Calculated properties

crystal; space group; case; functional; result
FeNa₃O₈Tl₃; #12; -; r2SCAN shifted to the HSE06 gap; "refractive index at 589 nm (at 53° from c) 2.05; refractive index at 589 nm (at 19° from a) 2.32; refractive index at 589 nm (along b) 2.48"
silicon pyrophosphate (SiP₂O₇); #14; -; r2SCAN shifted to the HSE06 gap; "refractive index at long wavelengths 1.68; electronic permittivity 2.82; refractive index at 589 nm 1.69; birefringence at long wavelengths 0.011; birefringence at 589 nm 0.012; Abbe number 97"
ordered Cd₀.₅Zn₀.₅S; #26; Sᵢ center; r2SCAN with HSE06 band edges; "transition level above valence band (+1/0) 0.53 eV; transition level below conduction band (+1/0) 2.08 eV"
V(110) on top of S-terminated Ti₂SC(0001) (211 MAX structure); -; -; r2SCAN+rVV10; "work of separation 3.77 J/m²; work of adhesion (at most twice the metal's surface energy) 3.77 J/m²; contact angle 73 degrees; spacing 1.75 Å"
Ru5GeSi4; P4/mmm; -; r²SCAN; bulk modulus 271 GPa
Ca₄NiZn; #15; -; r²SCAN; "quadrupole coupling size (Zn) 3.07 MHz; highest NQR line (Zn) 0.846 MHz"
Cu₄LaMg; #216; (331) surface; r²SCAN; surface energy 1.20 J/m²
Au₅BaIn; #166; -; r²SCAN; volume 22.0 Å³ per atom
H₆Rb₃Rh; #225; pressure: 1.5 GPa; DSH; computed band gap 6.21 eV
NbRh4In3; I4/mmm; -; r²SCAN; "mean Bader basin volume (Nb) 13.0 Å³; mean Bader basin volume (Rh) 18.0 Å³; mean Bader basin volume (In) 15.3 Å³"
Ir₁₂Mn₃Ni; #123; -; r²SCAN; "nearest neighbours (Ir–Ir) 2.68 Å; nearest neighbours (Mn–Ir) 2.68 Å; nearest neighbours (Ni–Ir) 2.68 Å"
B₂CoFe; #38; -; MACE-MPA-0 (machine-learned potential); formation energy -0.35 eV per atom